First-principles data

At the r²SCAN level, monoclinic BaAg(CO3)2 [C2/c, #15] shows a V_zz at the C nucleus of 2.84 ×10²¹ V/m² and a (V_xx − V_yy)/V_zz at the C site of 0.32. According to r²SCAN, monoclinic V2Pd8Ag [C2/m, #12] has a V_zz at the V nucleus of 1.00 ×10²¹ V/m², a (V_xx − V_yy)/V_zz at the V site of 0.85, an absolute value of eQV_zz/h at the vanadium nucleus of 1.26 MHz, a maximum vanadium nuclear quadrupole resonance (NQR) frequency of 0.249 MHz, a V_zz at the Ag nucleus of -1.91 ×10²¹ V/m² and a (V_xx − V_yy)/V_zz at the Ag site of 0.44. At the r2SCAN+rVV10 level, C15H15FN2O3 [P-1] shows a V_zz at the F nucleus of 26.9 ×10²¹ V/m² and a (V_xx − V_yy)/V_zz at the F site of 0.24. At the r²SCAN level, orthorhombic FeCoAlB2 [Amm2, #38] shows a V_zz at the Al nucleus of -0.84 ×10²¹ V/m², a (V_xx − V_yy)/V_zz at the Al site of 0.49, an absolute value of eQV_zz/h at the aluminum nucleus of 2.97 MHz and a maximum aluminum nuclear quadrupole resonance (NQR) frequency of 0.853 MHz. At the r²SCAN level, tetragonal TiNiRhSn [I-4m2, #119] shows a V_zz at the Ti nucleus of 1.05 ×10²¹ V/m², a (V_xx − V_yy)/V_zz at the Ti site of 0.00, an absolute value of eQV_zz/h at the titanium nucleus of 6.25 MHz, a maximum titanium nuclear quadrupole resonance (NQR) frequency of 1.34 MHz, a V_zz at the Ni nucleus of -4.22 ×10²¹ V/m² and a (V_xx − V_yy)/V_zz at the Ni site of 0.00. At the r2SCAN+U level, triclinic SrCo(PO4)2 [P-1, #2] shows a V_zz at the Sr nucleus of 4.46 ×10²¹ V/m², a (V_xx − V_yy)/V_zz at the Sr site of 0.22, an absolute value of eQV_zz/h at the strontium nucleus of 32.9 MHz, a maximum strontium nuclear quadrupole resonance (NQR) frequency of 5.46 MHz, a V_zz at the Co nucleus of 13.9 ×10²¹ V/m² and a (V_xx − V_yy)/V_zz at the Co site of 0.23. According to r²SCAN, hexagonal Ca2Y3Si3O13 [P63/m, #176] has a V_zz at the Ca nucleus of -2.93 ×10²¹ V/m², a (V_xx − V_yy)/V_zz at the Ca site of 0.00, an absolute value of eQV_zz/h at the calcium nucleus of 2.89 MHz, a maximum calcium nuclear quadrupole resonance (NQR) frequency of 0.619 MHz, a V_zz at the Y nucleus of -6.74 ×10²¹ V/m² and a (V_xx − V_yy)/V_zz at the Y site of 0.46. According to r²SCAN, YHf2Cu4Si4 [Immm] has a V_zz at the Cu nucleus of -1.28 ×10²¹ V/m², a (V_xx − V_yy)/V_zz at the Cu site of 0.84, an absolute value of eQV_zz/h at the copper nucleus of 6.83 MHz and a maximum copper nuclear quadrupole resonance (NQR) frequency of 3.80 MHz. At the r²SCAN level, cubic CaV2Al20 [Fd-3m, #227] shows a V_zz at the Ca nucleus of 0.00 ×10²¹ V/m², a V_zz at the V nucleus of -2.35 ×10²¹ V/m², a (V_xx − V_yy)/V_zz at the V site of 0.00, an absolute value of eQV_zz/h at the vanadium nucleus of 2.96 MHz and a maximum vanadium nuclear quadrupole resonance (NQR) frequency of 0.634 MHz. At the r²SCAN level, monoclinic Sc4NiGa [P21/m, #11] shows a V_zz at the Ni nucleus of 6.63 ×10²¹ V/m², a (V_xx − V_yy)/V_zz at the Ni site of 0.64, an absolute value of eQV_zz/h at the nickel nucleus of 26.0 MHz, a maximum nickel nuclear quadrupole resonance (NQR) frequency of 13.9 MHz, a V_zz at the Ga nucleus of 3.43 ×10²¹ V/m² and a (V_xx − V_yy)/V_zz at the Ga site of 0.46. At the r2SCAN+rVV10 level, triclinic C18H16CuNa2O16 [P-1, #2] shows a V_zz at the Na nucleus of 0.54 ×10²¹ V/m², a (V_xx − V_yy)/V_zz at the Na site of 0.84, an absolute value of eQV_zz/h at the sodium nucleus of 1.35 MHz, a maximum sodium nuclear quadrupole resonance (NQR) frequency of 0.748 MHz, a V_zz at the Cu nucleus of -5.81 ×10²¹ V/m² and a (V_xx − V_yy)/V_zz at the Cu site of 0.04. According to r²SCAN, tetragonal Sr2NiPd4Sb3 [P-4m2, #115] has a V_zz at the Ni nucleus of 8.67 ×10²¹ V/m², a (V_xx − V_yy)/V_zz at the Ni site of 0.22, an absolute value of eQV_zz/h at the nickel nucleus of 34.0 MHz and a maximum nickel nuclear quadrupole resonance (NQR) frequency of 17.1 MHz. At the r²SCAN level, tetragonal LaPd2Ga2 [P4/nmm, #129] shows a V_zz at the La nucleus of 2.34 ×10²¹ V/m², a (V_xx − V_yy)/V_zz at the La site of 0.00, an absolute value of eQV_zz/h at the lanthanum nucleus of 11.7 MHz and a maximum lanthanum nuclear quadrupole resonance (NQR) frequency of 2.50 MHz. According to r2SCAN+U, monoclinic BiMnFeCmO6 [P21, #4] has a V_zz at the Bi nucleus of -13.7 ×10²¹ V/m², a (V_xx − V_yy)/V_zz at the Bi site of 0.72, an absolute value of eQV_zz/h at the bismuth nucleus of 140 MHz, a maximum bismuth nuclear quadrupole resonance (NQR) frequency of 22.3 MHz, a V_zz at the Mn nucleus of 0.81 ×10²¹ V/m² and a (V_xx − V_yy)/V_zz at the Mn site of 0.48. According to r2SCAN+U, NaMgVCl6 [P-31c] has a V_zz at the Na nucleus of -0.23 ×10²¹ V/m², a (V_xx − V_yy)/V_zz at the Na site of 0.00, an absolute value of eQV_zz/h at the sodium nucleus of 0.569 MHz, a maximum sodium nuclear quadrupole resonance (NQR) frequency of 0.284 MHz, a V_zz at the Mg nucleus of 0.20 ×10²¹ V/m² and a (V_xx − V_yy)/V_zz at the Mg site of 0.00. According to r²SCAN, rhombohedral La2Pt15Au2 [R-3m, #166] has a V_zz at the La nucleus of 9.17 ×10²¹ V/m², a (V_xx − V_yy)/V_zz at the La site of 0.00, an absolute value of eQV_zz/h at the lanthanum nucleus of 45.7 MHz and a maximum lanthanum nuclear quadrupole resonance (NQR) frequency of 9.79 MHz. According to r²SCAN, orthorhombic Y2Co2SiC [Immm, #71] has a V_zz at the Y nucleus of 7.31 ×10²¹ V/m², a (V_xx − V_yy)/V_zz at the Y site of 0.96, a V_zz at the Co nucleus of -5.35 ×10²¹ V/m², a (V_xx − V_yy)/V_zz at the Co site of 0.29, an absolute value of eQV_zz/h at the cobalt nucleus of 54.4 MHz and a maximum cobalt nuclear quadrupole resonance (NQR) frequency of 11.6 MHz. At the r²SCAN level, rhombohedral Y4Pd2Cu [R-3m, #166] shows a V_zz at the Pd nucleus of -0.35 ×10²¹ V/m², a (V_xx − V_yy)/V_zz at the Pd site of 0.00, an absolute value of eQV_zz/h at the palladium nucleus of 5.66 MHz, a maximum palladium nuclear quadrupole resonance (NQR) frequency of 1.70 MHz, a V_zz at the Cu nucleus of 0.38 ×10²¹ V/m² and a (V_xx − V_yy)/V_zz at the Cu site of 0.00. According to r²SCAN, triclinic NaNpTe2O8 [P-1, #2] has a V_zz at the Te nucleus of -49.9 ×10²¹ V/m² and a (V_xx − V_yy)/V_zz at the Te site of 0.49. According to r²SCAN, orthorhombic Ba12InSi5 [Immm, #71] has a V_zz at the In nucleus of 10.7 ×10²¹ V/m², a (V_xx − V_yy)/V_zz at the In site of 0.39, an absolute value of eQV_zz/h at the indium nucleus of 200 MHz and a maximum indium nuclear quadrupole resonance (NQR) frequency of 32.9 MHz. At the r2SCAN+rVV10 level, orthorhombic Ca3MgTe4 [Cmmm, #65] shows a V_zz at the Mg nucleus of -0.106 ×10²¹ V/m², a (V_xx − V_yy)/V_zz at the Mg site of 0.58, an absolute value of eQV_zz/h at the magnesium nucleus of 0.509 MHz and a maximum magnesium nuclear quadrupole resonance (NQR) frequency of 0.144 MHz. According to r2SCAN+rVV10, cubic YSc6Te8 [Fm-3m, #225] has a V_zz at the Y nucleus of 0.00 ×10²¹ V/m², a V_zz at the Sc nucleus of -0.57 ×10²¹ V/m², a (V_xx − V_yy)/V_zz at the Sc site of 0.29, an absolute value of eQV_zz/h at the scandium nucleus of 3.02 MHz and a maximum scandium nuclear quadrupole resonance (NQR) frequency of 0.643 MHz. At the r²SCAN level, monoclinic La2SiBC [P21/m, #11] shows a V_zz at the C nucleus of -1.77 ×10²¹ V/m² and a (V_xx − V_yy)/V_zz at the C site of 0.74. At the r²SCAN level, orthorhombic YIrIn4 [Pmma, #51] shows a V_zz at the Y nucleus of -6.50 ×10²¹ V/m² and a (V_xx − V_yy)/V_zz at the Y site of 0.92. According to r²SCAN, tetragonal lead zirconate titanate 50/50 [P4mm, #99] has a V_zz at the Pb nucleus of -5.71 ×10²¹ V/m², a (V_xx − V_yy)/V_zz at the Pb site of 0.59, a V_zz at the Zr nucleus of 1.38 ×10²¹ V/m², a (V_xx − V_yy)/V_zz at the Zr site of 0.00, an absolute value of eQV_zz/h at the zirconium nucleus of 5.85 MHz and a maximum zirconium nuclear quadrupole resonance (NQR) frequency of 1.76 MHz. At the r2SCAN+rVV10 level, orthorhombic MgMn3Se4 [Pmn21, #31] shows a V_zz at the Mg nucleus of 0.072 ×10²¹ V/m², a (V_xx − V_yy)/V_zz at the Mg site of 0.38, an absolute value of eQV_zz/h at the magnesium nucleus of 0.348 MHz and a maximum magnesium nuclear quadrupole resonance (NQR) frequency of 0.102 MHz. At the r²SCAN level, monoclinic SrAu9Al3 [C2/m, #12] shows a V_zz at the Sr nucleus of 1.93 ×10²¹ V/m², a (V_xx − V_yy)/V_zz at the Sr site of 0.41, an absolute value of eQV_zz/h at the strontium nucleus of 14.2 MHz and a maximum strontium nuclear quadrupole resonance (NQR) frequency of 2.33 MHz. At the r²SCAN level, RhCuGa6 [Cmmm] shows a V_zz at the Rh nucleus of -1.60 ×10²¹ V/m², a (V_xx − V_yy)/V_zz at the Rh site of 0.15, a V_zz at the Cu nucleus of -3.18 ×10²¹ V/m², a (V_xx − V_yy)/V_zz at the Cu site of 0.05, an absolute value of eQV_zz/h at the copper nucleus of 16.9 MHz and a maximum copper nuclear quadrupole resonance (NQR) frequency of 8.47 MHz. According to r2SCAN+rVV10, Ba8Rh2Pt [C2/m] has a V_zz at the Rh nucleus of 5.05 ×10²¹ V/m² and a (V_xx − V_yy)/V_zz at the Rh site of 0.42. At the r2SCAN+rVV10 level, trigonal KCdRuCl6 [P312, #149] shows a V_zz at the Ru nucleus of 18.6 ×10²¹ V/m², a (V_xx − V_yy)/V_zz at the Ru site of 0.05, an absolute value of eQV_zz/h at the ruthenium nucleus of 206 MHz, a maximum ruthenium nuclear quadrupole resonance (NQR) frequency of 61.9 MHz, a V_zz at the Cl nucleus of 13.4 ×10²¹ V/m² and a (V_xx − V_yy)/V_zz at the Cl site of 0.83. According to r²SCAN, orthorhombic HfIrCu [Cmcm, #63] has a V_zz at the Cu nucleus of 4.87 ×10²¹ V/m² and a (V_xx − V_yy)/V_zz at the Cu site of 0.10. According to r²SCAN, hexagonal Ti3IrPtIn3 [P-6, #174] has a V_zz at the Ti nucleus of 5.19 ×10²¹ V/m², a (V_xx − V_yy)/V_zz at the Ti site of 0.07, an absolute value of eQV_zz/h at the titanium nucleus of 31.0 MHz, a maximum titanium nuclear quadrupole resonance (NQR) frequency of 6.64 MHz, a V_zz at the In nucleus of -8.55 ×10²¹ V/m² and a (V_xx − V_yy)/V_zz at the In site of 0.06.